Calculated properties

According to r2SCAN, Rb3K(TeO3)2 in P-3m1, no. 164 has an energy above the convex hull of 3 meV per atom, an E_coh per atom of 3.67 eV atom⁻¹, a ρ of 3.99 g/cm3 and a formation energy E_f calculated with spin–orbit coupling (SOC) of -1.609 eV atom⁻¹. According to r2SCAN+rVV10, the (0001) surface of TlTbS2 in R-3m, no. 166 (half a plane of Tl termination above S, from the bulk band edges) (remark: 4f levels left out) has a CBM depth below vacuum of 2.3 eV.